First-principles data

Ba3Nb2O8 (0001) on top of MnPS3 (001)
functional: r2SCAN+rVV10
interfacial work of separation: 0.31 J/m²
shortest nearest-neighbour distance across the interface: 3.55 Å
interfacial dipole: -0.37 eV